First-principles data

| Formula | Space group | Functional | Result |
|---|---|---|---|
| tetragonal LuIrFeB2 | I-4m2 | r2SCAN | volume of the unit cell (10 atoms) 125.6 Å³ |
| orthorhombic SiGe | Imm2 | Tersoff (force field) | volume of the unit cell 255.3 Å³; number of formula units Z 6 |
| triclinic C15H13FN2O3 | P-1 | r2SCAN+rVV10 | volume of the unit cell (Z = 2) 611.3 Å³; volume per atom 8.990 Å³ |
| cubic CdAuIn | F-43m | PET-OMat-S (machine-learned potential) | volume of the unit cell 288.8 Å³; number of atoms in the cell 12 |
| monoclinic SnSi3O8 | C2 | PW91 | volume of the unit cell 352.6 Å³; number of formula units Z 2 |
| orthorhombic Sc3Nb | Pmm2 | r2SCAN | volume of the unit cell 89.32 Å³; number of atoms in the cell 4 |
| triclinic ferrous dithionate (FeS2O6) | P-1 | r2SCAN+U | volume of the unit cell (18 atoms) 259.6 Å³ |
| Ti2Au2Al3Ga | Fmmm | PBEsol | volume of the unit cell 497.2 Å³; number of formula units Z 4 |
| FeCo2Pt5Ni2 | P2/m | SevenNet-0 (machine-learned potential) | volume of the unit cell (10 atoms) 134.1 Å³ |
| rhombohedral SnCd4STe4 | R3m | LDA | volume of the unit cell (hexagonal axes) 769.6 Å³; number of formula units Z 3 |
| α-quartz silicon dioxide | - | r2SCAN | volume of the unit cell 113.7 Å³; number of formula units Z 3 |
| tetragonal TaHfW4Mo2 | P-4m2 | r2SCAN | volume of the unit cell 131.9 Å³; number of atoms in the cell 8; volume per atom 16.48 Å³ |